| crystal | space group | system | theory | remark | result |
|---|---|---|---|---|---|
| crystalline MoZr gate on ZrO2 | - | - | DFT (r2SCAN) | a learned potential made the glass | work function of the parted electrode 3.842 eV; unrelaxed work of separation 3.772 J/m² |
| PtSc7W12O48 (platinum scandium tungsten oxide) | P1 | - | hybrid DFT (HSE06) | - | calculated band gap 2.66 eV |
| La3GaOS5 | Pnma | at 600 K | DFT (r2SCAN) | - | lattice thermal conductivity (a) 0.75 W/(m K); lattice thermal conductivity (b) 1.4 W/(m K); lattice thermal conductivity (c) 0.85 W/(m K) |
| N2 O3 Ti3 | Cmc2_1 | - | hybrid DFT (HSE06) | - | calculated band gap 3.12 eV |
| Br1 Cl1 V1 | P3m1 | - | r2SCAN+U+rVV10 | - | distance to the next valence band of its spin 0.00 eV |
| Sr2Bi2Se5 | P-3m1 | - | r2SCAN+rVV10 | - | mean electron effective mass 0.29 electron masses |
| stannite-type Cu2ZnSiTe4 | - | -1.5% uniaxial strain along [110] | PET-OMAD-S (machine-learned potential) | - | lowest optical phonon at the zone centre (negative if imaginary) 50.11 cm⁻¹ |
| Sc4Co7Si6 (scandium cobalt silicide) | Im-3m | - | DFT (r2SCAN) | - | bulk modulus 159 GPa |
| Sc3O4F | Cmcm | - | DFT (r2SCAN) | - | calculated least direct gap 5.22 eV |
| Re3Zr gate on ZrO2 | - | - | r2SCAN with HSE06 band edges | a learned potential made the glass; doubtful | hole barrier 3.998 eV |
| Ti-Nb-V compound TiNb3V8 | P3m1 | - | DFT (r2SCAN) | - | resistivity at 300 K (a) 110 μΩ cm; resistivity at 300 K (c) 150 μΩ cm |
| BaB2Se4 | Cc | B vacancy, site 4a at 0.31 0.14 0.59 | r2SCAN+rVV10 with HSE06 band edges | - | zero phonon line (electron capture at charge -2) 0.49 eV; relaxation energy (electron capture at charge -2) 0.70 eV; mean phonon energy (electron capture at charge -2) 27 meV; classical barrier to nonradiative capture (electron capture at charge -2) 0.02 eV |
| C5H6AgClN2O4 | P-1 | - | hybrid DFT (HSE06) | - | calculated band gap 4.07 eV |
| Ni1 O4 Se1 | Cmcm | - | DFT (r2SCAN) | - | shear modulus 50 GPa; Young's modulus 126 GPa |
| PbOsF7 (lead osmium fluoride) | P-1 | - | r2SCAN+rVV10 | - | hole mass (at 16° from [01−1]) 22 m_e; hole mass (at 27° from a) 34 m_e; hole mass (at 20° from [111]) 42 m_e |
| Cu2 Hg1 O2 Se2 Sr2 | I4/mmm | - | GAM | - | density of states within about 0.2 eV of the Fermi level 0.051 states/eV per atom |
| Li6MgCl8 Suzuki phase | - | - | DFT (r2SCAN) | - | energy above hull 0.0 meV/atom; cohesive energy 3.53 eV/atom; density 2.14 g/cm³ |
| Sr-Ca-Pd compound SrCa2Pd | Pnma | - | DFT (r2SCAN) | - | resistivity times mean free path along worst axis 53.1 ×10⁻¹⁶ Ω m² |
| Al0.933Ru0.067As | F-43m | random substitutional alloy | DFT (r2SCAN) | - | formation energy -0.54 eV per atom |
| Ca3MgSe4 | P4/mmm | holes | r2SCAN + SOC | - | Seebeck coefficient at 600 K (doping 1e+18 per cm³) 583 μV/K; Seebeck coefficient at 600 K (doping 1e+19 per cm³) 385 μV/K; Seebeck coefficient at 600 K (doping 1e+20 per cm³) 197 μV/K; Seebeck coefficient at 600 K (doping 1e+21 per cm³) 59 μV/K |
| Cu1 H6 N2 O6 V2 | P2/c | - | r2SCAN+U | - | Curie Weiss temperature -1.9 K |
| Li3Si9B36C | R3m | - | DFT (r2SCAN) | - | unscreened plasma energy of free electrons 1.89 eV; least unscreened plasma energy over polarisations 1.67 eV; sunlight absorbed by an opaque piece 73 %; daylight through a 10 nm film 82 %; width of hyperbolic range 0.00 eV; mean interband ε2 from 800 to 2500 nm 8.1 |
| SrCa2Te3 (strontium calcium telluride) | P-3m1 | - | SCAN | - | onset of strong absorption (10 per μm) 3.059 eV; reflectance at 589 nm 20.86 %; refractive index at 589 nm 2.681; extinction coefficient at 589 nm 0.000; refractive index at 193 nm 1.864; extinction coefficient at 193 nm 1.873 |
| Hg4 S1 Se2 Te1 | R3m | - | PET-OMat-S (machine-learned potential) | without LO-TO splitting | highest zone-center phonon frequency 224 cm⁻¹ |
| Ta2RuN3 (tantalum ruthenium nitride) | P-62m | (10-10)-oriented surface, 13.3 Å film | DFT (r2SCAN) | - | surface energy 3.22 J/m² |
| CoPtF6 (cobalt platinum fluoride) | R-3 | - | r2SCAN+U | - | mean spins with what they induce (Co) 3 μB |
| Sc-Mg-Pt compound ScMg3Pt3 | Cmmm | - | DFT (r2SCAN) | - | interband ε2 (0.5 eV) 73; interband ε2 (0.75 eV) 48; interband ε2 (1 eV) 35; interband ε2 (1.25 eV) 28; interband ε2 (1.5 eV) 22; interband ε2 (2 eV) 12 |
| Co1 H1 Li1 O5 P1(010) | P-1 | no spin | r2SCAN+U | - | surface ionization energy 6.90 eV |
| WSSe/SnSe2 van der Waals heterostructure | - | - | r2SCAN+rVV10 | unreliable, as it has next to no gap | binding energy 15.1 meV/Å²; spacing 3.51 Å; interface dipole -0.0458 eV |
| Ba1 Bi4 Br2 O6 | I4/mmm | - | r2SCAN+rVV10 | - | formation energy -1.54 eV per atom |
| Cd2 Hg4 S5 Se1 | Cm | - | MACE-MPA-0+D3(BJ) (machine-learned potential) | - | transverse speed of sound in a polycrystal 1.357 km/s; elastic Debye temperature 153.4 K |
| Li2CoCl4 | P2/m | - | hybrid DFT (HSE06) | - | electronic permittivity 3.01; refractive index 1.73; birefringence 0.081; reflectance below the gap 0.072; electronic polarisability 12.8 Å³ per formula unit |